Calculated properties

When ordered In0.5Al0.5S in C2/c, monoclinic is calculated with r²SCAN, the compression modulus is 22 GPa.
We ran r2SCAN+U on CrMo2O6 in P4_2/mnm, tetragonal and found that its density is 5.75 g/cm³ and its formation energy ΔEcp relative to the most competing phases is 4 meV per atom.
When NaCa2MnBr8 in P2/m, monoclinic is calculated with r2SCAN+U+rVV10, the average electron effective mass is 27.00 m_0.
When conduction-band electrons in Au7P10I in P-31m, trigonal is calculated with r2SCAN with spin–orbit coupling (remark: The undoped crystal's own electrons and holes change the coefficient by 10 μV/K or more up to 10¹⁸ per cm³ at 600 K and up to 10¹⁹ at 900 K, and the second set's often at heavier doping and lower temperature too. Those values hang on the gap, and on giving electrons and holes the same relaxation time. r2SCAN usually makes a gap too narrow. HSE06 gives these bands a gap of 0.83 eV), the largest ratio of power factor to scattering time at 300 K is 5.9 ×10¹⁰ W/(m K² s), the largest ratio of power factor to scattering time at 600 K is 19 ×10¹⁰ W/(m K² s) and the largest ratio of power factor to scattering time at 900 K is 31 ×10¹⁰ W/(m K² s).
When MgTe in Fm-3m is calculated with DD-RSH-CAM with spin-orbit coupling, the calculated energy gap is 1.0 eV. In the lab, MgTe (phase not stated) shows a band gap of 3.49 eV.
We ran r²SCAN on Mg3Rh2Pd in Cmmm, orthorhombic and found that its E_form is -0.6 eV atom⁻¹.
We ran HSE06 on a Zn substitutional on Ti in ordered Zr0.5Ti0.5Se2 in P2/m, monoclinic (1 out of 4) and found that its density of states within about 0.4 eV of the Fermi energy is 0.306 states/eV per atom.
When C2H2Cl4 in P2_1/c, monoclinic (at a pressure of 2 GPa) is calculated with HSE06+D3(BJ), the calculated min. direct gap is 6.574 eV.
We ran r2SCAN+rVV10 on C10H15CaNO9P2 in P-1, triclinic and found that its number of 2p electrons per nitrogen atom in filled states is 3.0, its mean energy of the filled nitrogen 2p states measured from the valence band edge is -6.77 eV, its number of 1s electrons per hydrogen atom in filled states is 0.6 and its mean energy of the filled hydrogen 1s states measured from the valence band edge is -5.46 eV.
We ran r2SCAN+rVV10 on AgMoPO4F2 in P-1, triclinic and found that its E_form is -2.1 eV atom⁻¹.
When PbGaO(BO3) in Pnma, orthorhombic is calculated with r²SCAN, the m*h,∥c is 1.1 m_0, the hole effective mass along b is 4.0 m_0 and the hole effective mass along the a axis is 4.4 m_0.
When Cs3U2SCl10 in I4/mmm, tetragonal is calculated with r2SCAN+U, the electron density-of-states effective mass is 4.8 m_0, the effective density of states for electrons at T = 300 K is 2.7e+20 cm^-3, the energy offset of the next same-spin conduction band is 0.20 eV, the spin splitting between the conduction band edges is 1.00 eV, the valence-band hole effective mass is 20 m_0 and the hole density-of-states effective mass is 9.2 m_0.
When a N-on-In antisite in ordered In0.5Al0.5N in Pmc2_1, orthorhombic is calculated with HSE06, the ε(+/2+) − Ev is 0.84 eV, the Ec − ε(+/2+) is 1.66 eV, the ε(0/+) − Ev is 1.09 eV, the Ec − ε(0/+) is 1.41 eV, the ε(-/0) − Ev is 2.02 eV and the Ec − ε(-/0) is 0.48 eV.
When BaAgCrSe3 in P2_1/m, monoclinic is calculated with r²SCAN, the convex hull distance ΔE_hull is 52 meV per atom, the crystal binding energy relative to isolated atoms is 3.81 eV atom⁻¹ and the density is 6.10 g/cm³.
We ran r²SCAN on Y10Rh3Pd27 in I4/m, tetragonal and found that its E_form is -0.8 eV atom⁻¹.
We ran r²SCAN on BaSr2Au in R3m, rhombohedral and found that its mean Ba Bader volume is 68.0 Å³, its mean Sr Bader volume is 33.5 Å³ and its mean Au Bader volume is 54.5 Å³.
When C5H4O4 in Cmcm, orthorhombic is calculated with r2SCAN and r2SCAN+rVV10, the optical dielectric constant is 2.46, the ionic dielectric constant is 0.70, the n is 1.57, the double refraction is 0.210, the optical reflectivity at photon energies below Eg is 0.049 and the clamped-ion polarisability is 9.95 Å³ per formula unit.
We ran r2SCAN+rVV10 with HSE06 band edges on a Br substitutional on S in NbS4 in C2/c, monoclinic (Wyckoff site 8f, x = 0.01, y = 0.15, z = 0.02, optimal growth conditions for forming this defect) (remark: further charges may be stable) and found that its midgap formation energy is 1.14 eV.
When Nb4VIr5 (1 1 0) in P4/mmm, tetragonal (6.0 Å thick) is calculated with HSE12, the density of states within about 0.2 eV of the Fermi energy is 0.574 states/eV per atom.
We ran LAK on Mg3IrAu2 in P4/mmm, tetragonal and found that its calculated energy gap is 0.0 eV.
When NiMnTeO6 in P42nm is calculated with r2SCAN+U and HSE06, the total (electronic + ionic) dielectric constant is 14.
We ran r2SCAN+rVV10 with HSE06 band edges on a Zn-on-Cd antisite in ordered Cd0.5Zn0.5Te in Cm, monoclinic (2a site, fractional coordinates 0, 0, 0, growth limit where the defect forms most readily) and found that its midgap formation energy is 0.03 eV.
When Sr3Au11 in Immm, orthorhombic is calculated with r²SCAN, the mean Sr Bader volume is 18.3 Å³ and the mean Au Bader volume is 23.4 Å³.
When a Mn substitutional on Sr in Sr3B2S6 in C2/c, monoclinic (8f site at (0.16, 0.49, 0.59)) is calculated with HSE06, the ε(0/+) − Ev is 0.18 eV, the Ec − ε(0/+) is 3.12 eV, the ε(-/0) − Ev is 2.61 eV and the Ec − ε(-/0) is 0.69 eV.